Simulation summary

With DFT-r2SCAN, we obtain for Gd3InS6 [Pnnm] an energy separation to the next valence band of the same spin of 0.00 eV.